First-principles data

1. ReFeB4 [Pmma]: DFT (PBEsol) total magnetic moment 0.00 μB per formula unit